{"compound": "Ge3Te2Se", "space_group": "P-3m1, No. 164", "method": "r2SCAN+rVV10", "volume of the unit cell [Å³]": 147.5, "number of atoms in the cell": 6}
{"compound": "Ca2Co3Fe2O10", "space_group": "P1, No. 1", "method": "r²SCAN", "volume of the unit cell (Z = 1) [Å³]": 190.6, "volume per atom [Å³]": 11.21}
{"compound": "In2AlSb3", "space_group": "I-4m2, No. 119", "method": "PET-OMAD-S (machine-learned potential)", "volume of the unit cell [Å³]": 391.4, "number of atoms in the cell": 12}
{"compound": "simple cubic tin", "method": "GGA-PBEsol", "volume of the unit cell [Å³]": 28.04, "number of atoms in the cell": 1, "volume per atom [Å³]": 28.04}
{"compound": "YMoN3", "space_group": "C2/c", "method": "r²SCAN", "volume of the unit cell [Å³]": 595.2, "number of atoms in the cell": 40}
{"compound": "Li2CdSiTe2Se2", "space_group": "C2, No. 5", "method": "rev-vdW-DF2", "volume of the unit cell [Å³]": 431.6, "number of atoms in the cell": 16}
{"compound": "V2RuGe6", "space_group": "C222, No. 21", "method": "r²SCAN", "volume of the unit cell (18 atoms) [Å³]": 259.6}
{"compound": "GaAl3P3N", "space_group": "Amm2", "method": "r²SCAN", "volume of the unit cell [Å³]": 285.2, "number of formula units Z": 2}
{"compound": "nickeline (NiAs)", "space_group": "P63/mmc", "method": "PET-OMat-S (machine-learned potential)", "volume of the unit cell [Å³]": 57.48, "number of formula units Z": 2, "volume per atom [Å³]": 14.37}
{"compound": "AgCd2InS4", "space_group": "Pmn21, No. 31", "method": "r2SCAN+rVV10", "volume of the unit cell [Å³]": 394.7, "number of atoms in the cell": 16, "volume per atom [Å³]": 24.67}
{"compound": "CuGeP2", "space_group": "I-42d, No. 122", "method": "GGA-PBEsol", "volume of the unit cell (16 atoms) [Å³]": 293.9}
{"compound": "SnBi2S2Te2", "space_group": "I-4m2, No. 119", "method": "PET-MAD-S 1.6 (machine-learned potential)", "volume of the unit cell (14 atoms) [Å³]": 417.1}
{"compound": "Ge2ZrTiO8", "space_group": "Imm2", "method": "HSE", "volume of the unit cell [Å³]": 250.6, "number of formula units Z": 2}
{"compound": "delta-AuSn", "space_group": "P63/mmc", "method": "WC", "volume of the unit cell (4 atoms) [Å³]": 91.80}
{"compound": "ZnAl2HfN4", "space_group": "I-42m, No. 121", "method": "DFT-LDA", "volume of the unit cell (Z = 2) [Å³]": 184.0}
{"compound": "Al2Ru", "space_group": "P4/mmm, No. 123", "method": "r2SCAN-L", "volume of the unit cell (6 atoms) [Å³]": 83.30}
{"compound": "BaP3", "space_group": "C2/m, No. 12", "method": "r²SCAN", "volume of the unit cell [Å³]": 399.2, "number of atoms in the cell": 16}
{"compound": "HgHfPd", "space_group": "P4/nmm, No. 129", "method": "r²SCAN", "volume of the unit cell [Å³]": 116.2, "number of atoms in the cell": 6}
{"compound": "PrDyO2Te", "space_group": "P4/nmm", "method": "r²SCAN", "volume of the unit cell [Å³]": 204.6, "number of formula units Z": 2, "volume per atom [Å³]": 20.46}
{"compound": "zinc blende gallium arsenide", "method": "r²SCAN", "volume of the unit cell [Å³]": 183.2, "number of atoms in the cell": 8}
{"compound": "TaNbPt8", "space_group": "P4/m, No. 83", "method": "GGA-PBEsol", "volume of the unit cell [Å³]": 153.4, "number of formula units Z": 1}
{"compound": "sodium arsenide (Na3As)", "space_group": "P63/mmc, No. 194", "method": "GGA-PBEsol", "volume of the unit cell (8 atoms) [Å³]": 197.8, "volume per atom [Å³]": 24.72}
{"compound": "Ir3Ni2", "space_group": "R-3m", "method": "PET-OMat-S (machine-learned potential)", "volume of the unit cell (hexagonal axes, 15 atoms) [Å³]": 198.5}
{"compound": "LiGaO2", "space_group": "I-42d", "method": "r2SCANh", "volume of the unit cell (Z = 4) [Å³]": 170.1}